Simulation summary

Q: What does r2SCAN+U give for SrMnSi$_{2}$O$_{6}$ [C2/c, No. 15]?
A: The unit cell volume (40 atoms) is 484.4 Å³.

Task: estimate the r2SCAN+rVV10 result for Bi15Te22 [Cm].
Answer: unit cell volume (Z = 2) 2745 Å³

Task: estimate the r2SCAN result for Na$_{4}$AuSb$_{2}$ [R-3m, No. 166].
Answer: unit-cell volume (hexagonal axes) 653.1 Å³ and number of formula units Z 3

Q: What does PBEsol give for ZrSi2O6 [C2/m]?
A: The unit cell volume (18 atoms) is 175.8 Å³.

Q: What does PBEsol give for ordered Ge$_{0.5}$Si$_{0.5}$O$_{2}$ [F-43m, No. 216] (remark: doubtful)?
A: The cell volume (24 atoms) is 453.6 Å³.

Q: What does HSE06 give for MoSi2-type Au$_{2}$Al?
A: The volume of the conventional unit cell (Z = 2) is 98.35 Å³.

Task: estimate the r2SCAN+rVV10 result for Pb3Se2S [Pnma].
Answer: conventional cell volume (Z = 4) 672.2 Å³

Task: estimate the r2SCAN result for Y$_{8}$P$_{3}$OSe$_{4}$ [R-3m, No. 166].
Answer: conventional cell volume (hexagonal axes, 48 atoms) 1071 Å³

Task: estimate the r2SCAN result for Ag$_{2}$Au$_{6}$Ge [Cmmm, No. 65].
Answer: conventional cell volume (18 atoms) 322.2 Å³

Task: estimate the r2SCAN result for SrZnOsO$_{5}$ [P-1, No. 2].
Answer: cell volume V 209.3 Å³, number of formula units Z 2 and volume per atom 13.08 Å³

Task: estimate the optPBE-vdW result for HfTiZr$_{2}$S$_{6}$Se$_{2}$ [Cm, No. 8].
Answer: unit cell volume 562.8 Å³ and number of atoms in the cell 24

Task: estimate the PBE+U result for Eu$_{4}$PdSn [F-43m, No. 216].
Answer: conventional cell volume 3231 Å³ and number of atoms in the cell 96

Task: estimate the PBE result for ZrNb2WN4 [Cm].
Answer: cell volume (16 atoms) 177.1 Å³

Q: What does r2SCAN give for Al$_{2}$B$_{3}$N$_{5}$ [R3m, No. 160]?
A: The cell volume (hexagonal axes) is 230.6 Å³ and the number of atoms in the cell is 30.

Q: What does r2SCAN+rVV10 give for CsAcS$_{2}$ [R-3m, No. 166]?
A: The volume of the unit cell (hexagonal axes) is 415.3 Å³ and the number of formula units Z is 3.

Q: What does r2SCAN+rVV10 give for Tl3MnHf2Se6 [C2/m]?
A: The conventional cell volume is 615.8 Å³ and the number of formula units Z is 2.